Formula  Space group  Case  Method  Remark  Theoretical band gap [eV]  experimental value
GdY3Ir6Ga2  R3m  -  HSE06  -  0.00  -
ordered Na0.5Li0.5ZnBr3  C2/c  -  r2SCAN+rVV10  -  3.74  -
ordered BeTe0.5Se0.5  R3m  -  HSE06+D3  -  2.34  -
Pm2TbIn3Te6  C2/m  -  HSE06  4f levels left out  0.12  -
SrCoSi(100) surface  P4/nmm  3.9 Å film  PBEsol  -  0.00  -
ordered Zn0.875Mg0.125Se0.875Te0.125  P3m1  -  HSE06  -  1.46  -
NaCaLaH6  P3  -  HSE06  -  4.12  -
NbSnPtSe6  R3  on the lattice of NbSnPtS6  BEEF-vdW  -  0.00  -
ScCoGa2Al11  P4mm  -  PBEsol  -  0.00  -
ilmenite-type ZnTiO3  R-3  +2.25% uniaxial strain along [0001]  LDA  -  2.94  unstrained ZnTiO3 (R-3): band gap 3.1 eV
Li3Fe2(PO4)3  R-3  -  HSE06  -  3.70  -
BaZn3V2O8(OH)2  R-3m  -  HSE06  -  4.66  -